{"compound": "Fe1 Ir4", "space_group": "R3̄m", "method": "HSE03", "conventional cell volume (hexagonal axes, 15 atoms) [Å³]": 207.6}
{"compound": "Co1 Cr1 O4 Rb2", "space_group": "I4̄", "method": "r²SCAN", "conventional cell volume [Å³]": 258.6, "number of formula units Z": 2, "volume per atom [Å³]": 16.16}
{"compound": "As3 Ga6 In1 N4", "space_group": "R3m", "method": "r²SCAN", "conventional cell volume (hexagonal axes, Z = 3) [Å³]": 693.8}
{"compound": "SrZn2GeSi", "space_group": "Fmm2", "method": "r²SCAN", "conventional cell volume [Å³]": 391.7, "number of formula units Z": 4, "volume per atom [Å³]": 19.58}
{"compound": "Er2 S4 Yb1", "space_group": "Pnma", "method": "r²SCAN", "conventional cell volume (Z = 4) [Å³]": 634.2}
{"compound": "RbAmTe4", "space_group": "P4/nbm", "method": "r²SCAN+rVV10", "conventional cell volume (12 atoms) [Å³]": 430.9}
{"compound": "Ag3 Ni1", "space_group": "P4/mmm", "method": "PBEsol", "conventional cell volume (Z = 1) [Å³]": 59.98, "volume per atom [Å³]": 15.00}
{"compound": "SnGe8C", "space_group": "Cm", "method": "MACE-MPA-0 (machine-learned potential)", "conventional cell volume [Å³]": 436.8, "number of formula units Z": 2}
{"compound": "As4 Ba3 Hg2 Mn4", "space_group": "I4/mmm", "method": "r²SCAN", "conventional cell volume [Å³]": 670.5, "number of formula units Z": 2}
{"compound": "Br1 Cl4 Cs1 Sr2", "space_group": "I4/mcm", "method": "r²SCAN+rVV10", "conventional cell volume [Å³]": 988.5, "number of formula units Z": 4}
{"compound": "BaNi4Se6", "space_group": "C2/m", "method": "r²SCAN", "conventional cell volume [Å³]": 493.0, "number of atoms in the cell": 22}
{"compound": "K2 Li1 S2 Se2 Ta1", "space_group": "Fmm2", "method": "r²SCAN+rVV10", "conventional cell volume [Å³]": 826.9, "number of atoms in the cell": 32}